Q: What does Boltzmann equation in the hybrid HSE06 give for Zn7O6S [P63] (temperature: 300)?
A: The average lattice thermal conductivity at 300 K from the Boltzmann transport equation (HSE06) is 19.12 W/(m K), the HSE06 mean relative line width of the phonon modes at 300 K from the Peierls-Boltzmann equation is 1.14 % and the coherence fraction κC/κL at 300 K (HSE06, BTE) is 2.82 %.

Q: What does r2SCAN give for ordered SrMg0.5Zn3.5 [P-4m2]?
A: The resistivity ρa at T = 300 K is 18 μΩ·cm and the c-axis resistivity at 300 K is 28 μΩ·cm.

Q: What does r2SCAN give for Cr2In2MnS6 [C2/m]?
A: The magnetization M is 0.00 Bohr magnetons per atom.

Q: What does r2SCAN+rVV10 give for SnBa5Te6 [C2/m]?
A: The pressure coefficient of the band gap dE_g/dP is -93.3 meV/GPa, the computed volumetric deformation potential of the energy gap is 3.15 eV, the computed derivative of the smallest direct gap with respect to ln V is 3.01 eV and the bulk modulus B is 33.8 GPa.

Q: What does HSE06 give for Be2Ca3BaN4 [Amm2]?
A: The heat of formation is -0.81 eV per atom.

Task: estimate the r2SCAN+rVV10 result for SnSr2Te3 [Immm].
Answer: B/G ratio 1.72, speed of longitudinal sound waves 3.64 km/s, shear wave velocity 2.08 km/s, average sound velocity 2.31 km/s, Debye temperature θD 209 K and minimum phonon thermal conductivity 0.40 W/(m K)

Task: estimate the r2SCAN+rVV10 result for RbMgSbO4·6H2O [Pmn21].
Answer: heat of formation -1.35 eV per atom

Task: estimate the HSE06 result for GaRuCl6 [R-3] (-3% biaxial strain parallel to (0001)).
Answer: magnetization M 0.12 Bohr magnetons per atom

Q: What does r2SCAN give for Sn4PtIrCa2 [Amm2]?
A: The bulk modulus K is 76 GPa.

Task: estimate the r2SCAN result for RuSbO4 [P21/c] (at T = 600 K).
Answer: phonon frequency below which 50% of the heat is carried for a grain size of 100 nm 119 cm-1 and phonon frequency below which 90% of the heat is carried for a grain size of 100 nm 273 cm-1

Q: What does r2SCAN+rVV10 give for amorphous zirconium titanium oxide (Ti/(Zr+Ti) = 0.43) (remark: a learned potential made the glass)?
A: The volumetric mass density is 4.955 g/cm3, the Young modulus is 129.377 GPa, the mean coordination of the cations is 6.260, the mean bond distance is 2.062 angstrom and the formation energy relative to the pure elements is -3.511 eV per atom.

Q: What does r2SCAN+rVV10 give for TcCs2Cl5F [I4mm]?
A: The occupation n_2p per F atom is 5.6 and the F 2p-band center vs. VBM (occupied states) is -3.58 eV.

Q: What does r2SCAN give for IrFeCuS4 [Imma]?
A: The bulk modulus K is 109 GPa.

Task: estimate the HSE06 result for SnAgPr [P63mc].
Answer: S_undoped(300 K) with DOS scattering 34 uV/K, S_undoped(600 K) with DOS scattering 69 uV/K and S_undoped(900 K) with DOS scattering 63 uV/K

Task: estimate the r2SCAN result for Zr3VRu4 [Im-3m].
Answer: heat of formation -0.55 eV per atom

Task: estimate the r2SCAN result for SrAu2S4O16 [Fddd].
Answer: CBM effective mass 9.50 m_0